First-principles data

compound, space group, theory, E_hull [meV atom⁻¹], crystal binding energy relative to isolated atoms [eV atom⁻¹], Fermi-level density of states [per eV per atom], γ_band [mJ/(mol K²)], density [g cm⁻³]
Sc4Mg5Co2, P2/m, DFT-r2SCAN, 88, 3.19, 0.71, 18.4, 2.99
Y2Rh5Zn5 intermetallic, "Pmmm, No. 47", DFT-r2SCAN, 38, 4.13, 0.53, 15.1, 8.56